Q: What does PBEsol+SOC give for Ni3PdCr2P3 (#38) (remark: doubtful: it includes the strain energy of another functional's geometry)?
A: The energy of mixing ΔE_mix (reference states: PdNiP and CrNiP, both in space group P-62m) is -21.14 meV/atom.